Calculated properties

K2NaAlH6 (Fm-3m) (gap: HSE06, wavelength: 589, thickness: 500) was studied in r2SCAN with independent particles and HSE06's gap, where absorption reaches 1 per μm (remark: by direct transitions alone, 1.71 eV above the indirect gap), where its photon energy at which absorption reaches 1 per μm equals 5.21 eV. Within PBEsol, AlB2-type ZrB2 (P6/mmm) is found to have a phonon-limited resistivity at 300 K of 5 μΩ cm. In the lab, it shows a resistivity of 9.2 μΩ cm (hexagonal). Within revTPSS, NbFeAs (F-43m) is found to have a calculated band gap of 0.6 eV. Ra3(O2)F4 (Immm) was studied in r2SCAN+rVV10, where its density equals 6.90 g/cm³ and its cohesive energy equals 4.87 eV/atom.